Calculated properties

KTaSiO5 in Pna2_1
functional: r2SCAN meta-GGA
total magnetic moment: 0.00 μB/formula unit

hexagonal Sc3In in P63/mmc
functional: r²SCAN+rVV10
net moment: 1.87 μB/formula unit

Mo6MnFeAl4 in I4mm
functional: DFT-LDA
remark: another spin order may be lower
net moment per formula unit: 0.56 μB

YFe2B2 in I4/mmm
functional: DFT (PBE)
total magnetic moment: 1.29 μB/formula unit